DFT results

tetragonal HgNa2O2 (space group I4/mmm, #139), Na interstitial (Na_i), in the growth that favours it most
functional: r2SCAN with HSE06 band edges
remark: further charges may be stable
defect formation energy at the valence band maximum (q = +1): -0.50 eV

orthorhombic IrKO6Pb2 (space group Pnnm, #58)
functional: HSE06
computed bandgap energy: 0.00 eV

monoclinic Ba2InS6Ta (space group P2_1/c, #14)
functional: r2SCAN+rVV10
E_above_hull: 69 meV per atom
atomization energy per atom: 4.98 eV/atom
density: 5.24 g/cm^3
energy of formation including the spin-orbit interaction: -1.588 eV/atom

Zn5TeSe4 (space group R3m)
functional: r2SCAN
remark: signs depend on the cell's orientation
ionic contribution to the electro-optic coefficient r33: -0.06 pm/V
ionic contribution to the electro-optic coefficient r22: 0.16 pm/V
ionic contribution to the electro-optic coefficient r13: 0.12 pm/V
ionic contribution to the electro-optic coefficient r51: 0.10 pm/V

orthorhombic Ga5PdSr2 (space group Cmcm, #63)
functional: r2SCAN
absorption cross section per unit volume of a small sphere in water from 400 to 700 nm: 16 μm²/μm³
absorption cross section per unit volume of a small sphere in water from 700 to 1350 nm: 4.3 μm²/μm³

Y5Ge2O12 (space group C2/m), -3.6% uniaxial strain along [100]
functional: MS-B86bl
computed bandgap energy: 0.00 eV

La2GeI2 (space group R-3m), sheet, 1 layer
functional: HSE06+D3
cleaving energy: 0.15 J/m²

trigonal ordered Sn0.25Si0.75O2 (space group P3, #143)
functional: r2SCAN
largest normal-mode wavenumber at the simulation cell's Brillouin-zone center: 1231 cm^-1

non-crystalline SiC (2.539 g/cc)
functional: r2SCAN+rVV10
remark: a learned potential made the glass; the glass is under strong stress
harmonic phonon specific heat at 100 K: 0.176 J g⁻¹ K⁻¹
harmonic phonon specific heat at 150 K: 0.357 J g⁻¹ K⁻¹
harmonic phonon specific heat at 200 K: 0.524 J g⁻¹ K⁻¹
harmonic phonon specific heat at 250 K: 0.663 J g⁻¹ K⁻¹
harmonic phonon specific heat at 300 K: 0.774 J g⁻¹ K⁻¹
harmonic phonon specific heat at 400 K: 0.928 J g⁻¹ K⁻¹

orthorhombic NbSiV2 (space group Cmcm, #63)
functional: r2SCAN
Nb 4d partial density of states at the Fermi level per eV per Nb atom: 0.43
V 3d partial density of states at the Fermi level per eV per V atom: 0.83
Si 3p partial density of states at the Fermi level per eV per Si atom: 0.047

rhombohedral CdInPSe (space group R3m, #160)
functional: r2SCAN
NLO coefficient d_powder: 49.3 pm/V
d_max for E(2ω) ∥ E(ω): 72.1 pm/V
Miller δ: 0.134 pm/V

monoclinic GeKS4Tb (space group P2_1, #4)
functional: r2SCAN and r2SCAN+rVV10
highest LO frequency of the IR-active modes: 447 cm^-1

A15 AuTa3, Y atom occupying a Ta lattice site (YTa), 1 in 24
functional: r2SCAN
cell length a: 5.234 angstrom
average distance from the impurity site to the 14 nearest atoms: 3.100 angstrom
relative change in volume per atom: 1.369 %

tetragonal CaNiO4Y (space group I4mm, #107)
functional: r2SCAN+U
avg. Bader charge (Ca): 1.59 e
avg. Bader charge (Y): 2.21 e
avg. Bader charge (Ni): 1.45 e
avg. Bader charge (O): -1.31 e

tetragonal AsGaS4 (space group I-4, #82)
functional: r2SCAN+rVV10
bulk modulus B0: 26 GPa

Ta4Ge3As5 (space group P-42m)
functional: PBEsol
computed bandgap energy: 0.00 eV

amorphous La46Hf37Zr17 oxide
functional: r2SCAN+rVV10
remark: a learned potential made the glass
harmonic phonon specific heat at 100 K: 0.146 J g⁻¹ K⁻¹
harmonic phonon specific heat at 150 K: 0.212 J g⁻¹ K⁻¹
harmonic phonon specific heat at 200 K: 0.261 J g⁻¹ K⁻¹
harmonic phonon specific heat at 250 K: 0.295 J g⁻¹ K⁻¹
harmonic phonon specific heat at 300 K: 0.319 J g⁻¹ K⁻¹
harmonic phonon specific heat at 400 K: 0.348 J g⁻¹ K⁻¹

BaYCuSe3 (space group Cmcm)
functional: r2SCAN+rVV10 and r2SCAN
frequency of the strongest IR mode: 150 cm^-1
infrared intensity IIR of the strongest IR-active phonon: 473 km/mol
total IR intensity: 1340 km/mol
highest LO frequency of the IR-active modes: 244 cm^-1

orthorhombic Al5HfPd6 (space group Immm, #71)
functional: r2SCAN
shear modulus: 48.7 GPa
Young's modulus (Y): 133 GPa
ν: 0.37
density: 8.81 g/cm^3
hydrostatic bulk modulus: 168 GPa
universal anisotropy: 1.8

orthorhombic HPS2 (space group Pna2_1, #33)
functional: r2SCAN+rVV10
m*_DOS (electrons): 2.0 m_0
effective density of states at the conduction band edge at 300 K: 7e+19 per cm³
CB1–CB2 separation: 0.36 eV
mh*: 2.6 m_0
hole DOS mass mdh: 6.8 m_0
VB effective density of states at 300 K: 4.5e+20 per cm³

Ba2MgGa2P4 (space group C2/m)
functional: r2SCAN
shear modulus: 30.4 GPa
Young's modulus (Y): 76.5 GPa
ν: 0.26
density: 4.36 g/cm^3
hydrostatic bulk modulus: 52.1 GPa
universal anisotropy: 0.62

zinc-blende SiGe (space group F-43m), P on Si's site next to a vacancy of Ge, an ordered alloy
functional: HSE06
remark: P_Si–v_Ge(-1) can rearrange into a lower defect; P_Si(+1) can rearrange into a lower defect; v_Ge(-1) can rearrange into a lower defect
association energy (positive = bound) for EF at midgap: 1.32 eV

orthorhombic CdHgS3Zn (space group Pmm2, #25), Ga atom occupying a Zn lattice site (GaZn) (site 2 of 2), 1 in 4
functional: PBEsol
energy of substitution: 0.78 eV

α-spodumene (AlLiO6Si2), N atom occupying an O lattice site (NO), site 8f at 0.11 0.42 0.14
functional: r2SCAN with HSE06 band edges
remark: further charges may be stable
unpaired-electron count n_unp at a net charge of 0: 1
unpaired-electron count n_unp at a net charge of -1: 0.00

trigonal F6PbZn2 (space group P-31m, #162)
functional: r2SCAN
E_above_hull: 10 meV per atom
atomization energy per atom: 3.80 eV/atom
density: 5.79 g/cm^3
energy of formation including the spin-orbit interaction: -2.530 eV/atom

tetragonal As2Cu9S12Sb (space group I-42m, #121), n-type conduction
functional: HSE06 + SOC
maximum PF/τ at 300 K with a Seebeck coefficient of at least 100 μV/K in magnitude: 5.0 ×10¹⁰ W/(m K² s)

tetragonal Ba3GeO4 (space group P-4, #81)
functional: r2SCAN
E_form: -2.52 eV/atom

KClO4 (space group Pnma)
functional: r2SCAN
C11: 33.3 GPa
C12: 20.3 GPa
C13: 11.4 GPa
C22: 32.5 GPa
C23: 11.5 GPa
C33: 42.0 GPa

Mo5Si3/Si(111) stack
functional: r2SCAN with HSE06 band edges
barrier height ΦBn: 0.533 eV
barrier height ΦBp: 0.586 eV

Ba13In2 (space group P-1)
functional: r2SCAN
d ln M/d ln V: 0.35
hydrostatic bulk modulus: 9.4 GPa

hexagonal titanium digermanide (TiGe2) (space group P6_222, #180), (10-10) face, a half layer of Ti termination above 2 Ge
functional: r2SCAN
azimuthally averaged tensile surface stress: 0.6 N/m

Ba2Fe2OSe2F2 (space group I4/mmm), neutral F vacancy, 36-atom cell, from the pure elements
functional: HSE06
remark: doubtful: it includes the strain energy of another functional's geometry
defect formation enthalpy ΔHf: 5.82 eV